Simulation summary

Q: What does r²SCAN+rVV10 give for CaLa₃Y₃Se₈ in R3̄m?
A: The nearest-neighbour Y–Se distance is 2.87 Å, the nearest-neighbour Ca–Se distance is 2.94 Å and the nearest-neighbour La–Se distance is 3.02 Å.

Task: estimate the r²SCAN+U+rVV10 result for RbMnIBr2 in P21/m.
Answer: nearest-neighbour Mn–Br distance 2.47 Å, nearest-neighbour Mn–I distance 2.69 Å and nearest-neighbour Rb–Br distance 3.45 Å

Q: What does r²SCAN+rVV10 give for FrBiS2 in R-3m?
A: The nearest-neighbour Bi–S distance is 2.86 Å and the nearest-neighbour Fr–S distance is 3.51 Å.

Q: What does r²SCAN+U give for Cs₃Pu(PO₄)₂ in C2/m?
A: The nearest-neighbour P–O distance is 1.52 Å, the nearest-neighbour Pu–O distance is 2.35 Å and the nearest-neighbour Cs–O distance is 2.92 Å.

Task: estimate the r2SCAN result for V2NiSi2 in C2/m.
Answer: nearest-neighbour Ni–Si distance 2.16 Å and nearest-neighbour V–Si distance 2.47 Å

Q: What does r²SCAN+rVV10 give for Rb2AgHgBr5 in Cmc21?
A: The nearest-neighbour Ag–Br distance is 2.65 Å, the nearest-neighbour Hg–Br distance is 2.66 Å and the nearest-neighbour Rb–Br distance is 3.33 Å.

Task: estimate the r²SCAN+U result for CoMn₂Fe₃(PO₄)₆ in P1.
Answer: nearest-neighbour P–O distance 1.51 Å, nearest-neighbour Co–O distance 1.85 Å, nearest-neighbour Fe–O distance 1.89 Å and nearest-neighbour Mn–O distance 1.96 Å

Task: estimate the r2SCAN result for CrFeNi₃ in C2/m.
Answer: nearest-neighbour Fe–Ni distance 2.43 Å, nearest-neighbour Ni–Ni distance 2.48 Å and nearest-neighbour Cr–Ni distance 2.52 Å

Task: estimate the r2SCAN result for La₁₂MgSi₅ in Immm.
Answer: nearest-neighbour Si–Si distance 2.39 Å, nearest-neighbour La–Si distance 3.05 Å and nearest-neighbour La–Mg distance 3.56 Å

Task: estimate the r2SCAN result for Ca₃Ni₂Cu₂As₄ in P3̄m1.
Answer: nearest-neighbour Ni–As distance 2.27 Å, nearest-neighbour Cu–As distance 2.33 Å and nearest-neighbour Ca–As distance 2.97 Å

Q: What does r²SCAN+rVV10 give for CaH₃SBr₃ in Cm?
A: The nearest-neighbour H–S distance is 1.37 Å, the nearest-neighbour H–Br distance is 2.15 Å and the nearest-neighbour Ca–Br distance is 2.84 Å.

Task: estimate the r2SCAN result for Zr₃BBi in Cmcm.
Answer: nearest-neighbour Zr–B distance 2.40 Å and nearest-neighbour Zr–Bi distance 3.03 Å

Task: estimate the r2SCAN result for Eu₂NiH₆ in I4/mmm.
Answer: nearest-neighbour Ni–H distance 1.57 Å and nearest-neighbour Eu–H distance 2.34 Å

Q: What does r2SCAN give for Nb₁₂RhAu₃ in Pmmm?
A: The nearest-neighbour Nb–Nb distance is 2.52 Å, the nearest-neighbour Nb–Rh distance is 2.87 Å and the nearest-neighbour Nb–Au distance is 2.91 Å.

Q: What does r²SCAN+rVV10 give for BaGeP in Pmma?
A: The nearest-neighbour Ge–P distance is 2.22 Å and the nearest-neighbour Ba–P distance is 3.28 Å.

Task: estimate the r2SCAN result for Y₃FeAlS₇ in P6₃.
Answer: nearest-neighbour Al–S distance 2.23 Å, nearest-neighbour Fe–S distance 2.47 Å and nearest-neighbour Y–S distance 2.76 Å

Q: What does r2SCAN give for Au₅Zn₅Al in P1̄?
A: The nearest-neighbour Au–Zn distance is 2.57 Å and the nearest-neighbour Au–Al distance is 2.63 Å.

Q: What does r2SCAN give for La₄ScIn₃ in I4/mmm?
A: The nearest-neighbour La–In distance is 3.43 Å and the nearest-neighbour La–Sc distance is 3.52 Å.

Q: What does r2SCAN give for AgIn₁₂Ga₆ in R3̄?
A: The nearest-neighbour Ga–Ga distance is 2.70 Å, the nearest-neighbour In–Ga distance is 2.90 Å and the nearest-neighbour Ag–In distance is 2.91 Å.

Q: What does r²SCAN+rVV10 give for YOI in P4/nmm?
A: The nearest-neighbour Y–O distance is 2.24 Å and the nearest-neighbour Y–I distance is 3.36 Å.

Q: What does r2SCAN give for TmNi2Ge2 in I4/mmm?
A: The nearest-neighbour Ni–Ge distance is 2.32 Å and the nearest-neighbour Tm–Ge distance is 3.09 Å.

Task: estimate the r2SCAN result for Zr₅Si₂Se₂ in Cmce.
Answer: nearest-neighbour Si–Si distance 2.47 Å, nearest-neighbour Zr–Si distance 2.73 Å and nearest-neighbour Zr–Se distance 2.81 Å

Q: What does r2SCAN give for TlAg2RhF6 in R-3?
A: The nearest-neighbour Rh–F distance is 1.98 Å, the nearest-neighbour Ag–F distance is 2.33 Å and the nearest-neighbour Tl–F distance is 2.67 Å.

Q: What does r²SCAN+rVV10 give for Ra₃TiS₅ in I4/mcm?
A: The nearest-neighbour Ti–S distance is 2.24 Å and the nearest-neighbour Ra–S distance is 3.19 Å.

Task: estimate the r2SCAN result for K₂CrTe₃O₁₂ in C2/m.
Answer: nearest-neighbour Te–O distance 1.86 Å, nearest-neighbour Cr–O distance 1.88 Å and nearest-neighbour K–O distance 2.92 Å

Task: estimate the r²SCAN+rVV10 result for EuGdSe₂ in R3̄m.
Answer: nearest-neighbour Gd–Se distance 2.92 Å and nearest-neighbour Eu–Se distance 3.00 Å

Task: estimate the r2SCAN result for MgAgAu in Imm2.
Answer: nearest-neighbour Mg–Au distance 2.81 Å and nearest-neighbour Mg–Ag distance 2.86 Å

Q: What does r²SCAN+U give for Sr₃ZnCoO₆ in P1̄?
A: The nearest-neighbour Co–O distance is 1.89 Å, the nearest-neighbour Zn–O distance is 2.11 Å and the nearest-neighbour Sr–O distance is 2.50 Å.

Task: estimate the r2SCAN result for ZnSc₂O₄ spinel.
Answer: nearest-neighbour Zn–O distance 2.02 Å and nearest-neighbour Sc–O distance 2.11 Å

Q: What does r²SCAN+rVV10 give for C₁₇H₁₄FeO₃ in P1̄?
A: The nearest-neighbour H–C distance is 1.08 Å, the nearest-neighbour C–O distance is 1.15 Å, the nearest-neighbour C–C distance is 1.35 Å and the nearest-neighbour Fe–C distance is 1.75 Å.

Task: estimate the r2SCAN result for LaInS₃ in P2₁/m.
Answer: nearest-neighbour In–S distance 2.51 Å and nearest-neighbour La–S distance 2.86 Å

Task: estimate the r2SCAN result for Sr₄RhH₇ in C2/m.
Answer: nearest-neighbour Rh–H distance 1.70 Å and nearest-neighbour Sr–H distance 2.48 Å